Simulation summary

With DFT (r2SCAN), we obtain for Ba₂Ag₄Sn₅ (Immm) an occupation n_5p per Ba atom of 6.0, an occupied Ba 5p band center relative to the Fermi level of -13.93 eV, an occupation n_4d per Ag atom of 9.8, an occupied Ag 4d band center relative to the Fermi level of -5.13 eV, an occupation n_5s per Sn atom of 1.6 and an occupied Sn 5s band center relative to the Fermi level of -7.18 eV.
With r²SCAN with HSE06 band edges, we obtain for an oxygen vacancy (V_O) in antiperovskite Ca₃SnO (Pm3̄m) (at the chemical potential limit most favorable to the defect) (remark: further charges may be stable) a defect formation energy at the valence band maximum (q = +1) of 0.39 eV and a defect formation energy at the valence band maximum (q = 0) of 0.38 eV.